* indium sulfide (In2S3) (C2/m): r2SCAN+rVV10 monolayer thickness between outermost atomic centers 8.78 Å, bulk layer spacing d 10.18 Å, minimum interlayer atom–atom distance 3.60 Å
* aluminum selenide (AlSe) (R3m): r2SCAN+rVV10 monolayer thickness between outermost atomic centers 4.87 Å, layer strain upon isolation from the bulk 0.0 %, bulk layer spacing d 8.22 Å, minimum interlayer atom–atom distance 3.99 Å
* manganese chromium sulfide (MnCrS4) (P2/m): r2SCAN+rVV10 monolayer thickness between outermost atomic centers 2.74 Å, bulk layer spacing d 5.33 Å, minimum interlayer atom–atom distance 3.32 Å